| compound | symmetry | method | remark | result |
|---|---|---|---|---|
| monoclinic K2BaCeO4 | P2/m, #10 | r2SCAN | - | principal EFG component Vzz at the Ba site -24.1 ×10²¹ V/m²; asymmetry parameter of the electric field gradient at Ba 0.91; unsigned quadrupole coupling constant (QCC) of Ba 137 MHz; highest ν_NQR(Ba) 77.6 MHz; principal EFG component Vzz at the Ce site 22.2 ×10²¹ V/m²; asymmetry parameter of the electric field gradient at Ce 0.50 |
| tetragonal Cu2MgGeSe4 | I-42m, #121 | r2SCAN + SOC | The undoped crystal's own electrons and holes change the coefficient by 10 μV/K or more up to 10¹⁸ per cm³ at 600 K and up to 10¹⁹ at 900 K, and the second set's often at heavier doping and lower temperature too. Those values, of which some even have their sign reversed, hang on the gap, and on giving electrons and holes the same relaxation time. r2SCAN usually makes a gap too narrow. HSE06 gives these bands a gap of 1.15 eV | intrinsic conductivity normalised by the relaxation time τ at room temperature 0.00033 ×10¹⁸ per Ω m s; intrinsic conductivity normalised by the relaxation time τ at 600 K 0.063 ×10¹⁸ per Ω m s; intrinsic conductivity normalised by the relaxation time τ at 900 K 0.44 ×10¹⁸ per Ω m s |
| monoclinic Nb2Cr4Al3C3 | C2/c, #15 | r2SCAN | - | occupation n_4d per Nb atom 4.1; occupied Nb 4d band center relative to the Fermi level -3.21 eV; occupation n_3d per Cr atom 5.1; occupied Cr 3d band center relative to the Fermi level -2.65 eV; occupation n_3p per Al atom 2.3; occupied Al 3p band center relative to the Fermi level -3.79 eV |
| cubic Rb2NaZrCl6 | Fm-3m, #225 | r2SCAN+rVV10 shifted to the HSE06 gap | - | zero-frequency electronic refractive index 1.76; ε_inf 3.11; refractive index at 589 nm 1.56; lowest photon energy with direct absorption coefficient α_dir ≥ 1 μm⁻¹ 1.65 eV; theoretical onset–gap separation (E_onset − E_gap) 0.21 eV; lowest photon energy with direct absorption coefficient α_dir ≥ 10 μm⁻¹ 1.65 eV |
| P4mm PbTiO3(100) on Fd-3m C(100) | - | r2SCAN+rVV10 | - | closest atomic contact across the interface 1.41 Å |
| trigonal Zr3TeI7 | P3m1, #156 | r2SCAN+rVV10 | - | E_above_hull 9 meV/atom; cohesive energy of the solid 3.88 eV per atom; mass density 5.45 g/cm3; formation energy E_f calculated with spin–orbit coupling (SOC) -1.082 eV per atom |
| TiNb3V8 | P3m1 | r2SCAN | - | superconducting pairing gap 0.68 meV; relative spread of the superconducting gap 36 %; London length λL 100 nm; coherence length 31 nm; renormalized Sommerfeld coefficient γ0(1 + λep) 56 mJ/(K² mol of formula units); spin-summed Fermi-level DOS 1.19 per eV per atom |
| monoclinic Ca3P4O13 | C2/c, #15 | r2SCAN | - | C46 -10.6 GPa |